Calculated properties

At the r2SCAN level, Yb (ytterbium) [Fm3̄m, No. 225] shows a volume of the conventional unit cell (4 atoms) of 140.5 Å³.
According to PET-OMAD-S (machine-learned potential), LiLaAg₂ [P4/mmm, No. 123] has a volume of the conventional unit cell (Z = 1) of 91.68 Å³.
According to PBEsol, NiCu3 [P4/mmm] has a volume of the conventional unit cell (Z = 1) of 44.12 Å³ and a volume per atom of 11.03 Å³.
At the PBE level, Ga₄AlP₅ [R3m, No. 160] shows a volume of the conventional unit cell (hexagonal axes) of 625.5 Å³ and a number of formula units Z of 3.
According to r2SCAN, DyOF [R-3m] has a volume of the conventional unit cell (hexagonal axes, 18 atoms) of 234.2 Å³.
At the PBEsol level, Ga5Al3N8 [Amm2] shows a volume of the conventional unit cell (32 atoms) of 352.9 Å³.
According to r2SCAN+rVV10, CoThI [P3̄m1, No. 164] has a volume of the conventional unit cell (Z = 2) of 164.5 Å³.
According to WC, Ba₄SSe₃ [Pmmm, No. 47] has a volume of the conventional unit cell of 275.7 Å³ and a number of formula units Z of 1.